DFT results

HSE06 gives SnNb2SbO7F (space group P21) a net moment of 0.00 μB/formula unit.

r²SCAN+rVV10 predicts that Mn3Te8V (space group R-3m, no. 166) has a net moment of 10.83 μB/formula unit.

r2SCAN gives BeP2Sn (space group P-4m2, no. 115) a net moment of 0.00 μB/formula unit.

r2SCAN predicts that Ca4Ti3O10 (space group Pbca) has a net moment of 0.00 μB/formula unit.

r2SCAN gives Fe2Ir6Rh (space group P-1, no. 2) a net moment of 0.00 μB/formula unit.

r2SCAN gives AgAlS2 (space group R-3m, no. 166) a net moment of 0.00 μB/formula unit.

PBEsol gives Co5Mo (space group P-62m, no. 189) a net moment of 3.76 μB/formula unit.

r2SCAN predicts that Ge31Si (space group P-42m, no. 111) has a net moment of 0.00 μB/formula unit.